According to DFT (r2SCAN), monoclinic Hf8C3N4 (C2/m, No. 12) has a plasma energy of 3.85 eV, an rms band velocity at the Fermi level of 6.39 ×10⁵ m/s, an interconnect figure of merit ρλ of 22.3 ×10⁻¹⁶ Ω m², a plasma frequency along the direction where it is lowest of 3.64 eV, a maximum Drude plasma frequency of 4.07 eV and a ρλ product along the best axis of 19.4 ×10⁻¹⁶ Ω m². At the r2SCAN+rVV10 with HSE06 band edges level, Nb on Hf's site in 1T-HfS2 (P-3m1) shows an emission linewidth at 300 K for hole capture by the 0 charge state of 0.32 eV.